Calculated properties

Zr₂PrF₁₁ (space group Ibam), temperature: 300 K; r2SCAN; frequency at 50% cumulative lattice thermal conductivity for 100 nm grains 70 cm^-1; frequency at 90% cumulative lattice thermal conductivity for 100 nm grains 272 cm^-1